According to PBE0, N substituting for O (NO) in A-lanthanum(III) oxide (remark: the host may rearrange around N_O(+2)) has a transition level above valence band (+2/0) of 2.30 eV.